Ga4SrBaO8 (P-31m, #162) / DFT-r2SCAN / maximum zone-centre phonon frequency ω_max of the modelled cell 854.5 cm^-1
TiSi (Fm-3m, #225) / PET-MAD-S 1.6 (machine-learned potential) / maximum zone-centre phonon frequency ω_max of the modelled cell 422.2 cm^-1
AgHfNbO5 (C2/c) / DFT-PBEsol / maximum zone-centre phonon frequency ω_max of the modelled cell 893.4 cm^-1
SnRbCsI6 (P42/mmc, #131) / DFT-PBEsol / maximum zone-centre phonon frequency ω_max of the modelled cell 159.1 cm^-1 / relative energy vs. F-43m ordering -0.243 meV/atom
Bi8PbInAl2Sr4 (Pmm2, #25) / MACE-MPA-0 (machine-learned potential) / maximum zone-centre phonon frequency ω_max of the modelled cell 147.8 cm^-1
rutile SnO2 / r2SCAN+D3(BJ)-ATM / maximum zone-centre phonon frequency ω_max of the modelled cell 770.1 cm^-1
AuRbCs3Br3 (Amm2, #38) / DFT-r2SCAN / maximum zone-centre phonon frequency ω_max of the modelled cell 85.60 cm^-1 / alloy formation enthalpy from the Cmmm parent compounds Cs4AuBr3 and Rb4AuBr3 4.252 meV/atom
MgCdS2 (Pm) / DFT-r2SCAN / maximum zone-centre phonon frequency ω_max of the modelled cell 401.6 cm^-1
CrKO2 (Cmcm, #63) / MACE-MPA-0 (machine-learned potential) / maximum zone-centre phonon frequency ω_max of the modelled cell 563.2 cm^-1
Al2Cd2SiGeN6 (P1, #1) / DFT-HSE06 / maximum zone-centre phonon frequency ω_max of the modelled cell 895.5 cm^-1 / alloy formation enthalpy from the P21 parent compounds CdAlSiN3 and CdAlGeN3 2.451 meV/atom
Zn2Cd2SSe3 (Amm2, #38) / DFT-HSE06 / maximum zone-centre phonon frequency ω_max of the modelled cell 268.5 cm^-1
MnAgO2 (P2/c, #13), lattice fixed to that of NaMnO2 / MACE-MPA-0 (machine-learned potential) / maximum zone-centre phonon frequency ω_max of the modelled cell 520.2 cm^-1
K3Rh3TeSe5 (Cm) / DFT-HSE06 / maximum zone-centre phonon frequency ω_max of the modelled cell 243.1 cm^-1 / alloy formation enthalpy from the R-3m parent compounds KRhSe2 and KRhTe2 12.67 meV/atom
MgZn4S3Te2 (Cm) / DFT-r2SCAN / maximum zone-centre phonon frequency ω_max of the modelled cell 344.7 cm^-1
GeBiTe3 (P-31m, #162) / PBEsol+D3 / maximum zone-centre phonon frequency ω_max of the modelled cell 286.3 cm^-1
CdZnRbBO3Cl2 (R3, #146) / DFT-HSE06 / maximum zone-centre phonon frequency ω_max of the modelled cell 1269 cm^-1 / alloy formation enthalpy from the R32 parent compounds RbZn2BO3Cl2 and RbCd2BO3Cl2 -1.088 meV/atom
Sn4AuCu3Sb4 (P-43m, #215) / DFT-HSE06 (remark: doubtful) / maximum zone-centre phonon frequency ω_max of the modelled cell 128.1 cm^-1
CsGeFBr2 (P21/m, #11) / DFT-PBEsol (remark: doubtful: two programs disagree under PBEsol) / maximum zone-centre phonon frequency ω_max of the modelled cell 478.8 cm^-1
Cd2SrBaSb4 (P4mm, #99), superlattice, 1/1 stacking / DFT-PBEsol / maximum zone-centre phonon frequency ω_max of the modelled cell 156.0 cm^-1
Ni2AuRhGe2 (P4mm, #99) / MACE-MPA-0 (machine-learned potential) / maximum zone-centre phonon frequency ω_max of the modelled cell 278.6 cm^-1
BaSrCaSiCl2 (Imm2) / DFT-PBEsol (remark: doubtful: it relaxed to a cell whose proportions differ from the given one's by over 8%) / maximum zone-centre phonon frequency ω_max of the modelled cell 273.2 cm^-1 / alloy formation enthalpy from the Immm parent compounds Ba2SrSiCl2 and SrCa2SiCl2 18.77 meV/atom
Mg3HgTe4 (P-43m) / WC / maximum zone-centre phonon frequency ω_max of the modelled cell 276.0 cm^-1 / alloy formation enthalpy from the F-43m parent compounds HgTe and MgTe 10.60 meV/atom
NbTa3As4P4 (P1, #1) / DFT-r2SCAN / maximum zone-centre phonon frequency ω_max of the modelled cell 377.6 cm^-1 / alloy formation enthalpy from the C2/m parent compounds NbAsP and TaAsP -0.344 meV/atom
SnPb3S2Te2 (Cm, #8) / MACE-MPA-0 (machine-learned potential) / maximum zone-centre phonon frequency ω_max of the modelled cell 176.4 cm^-1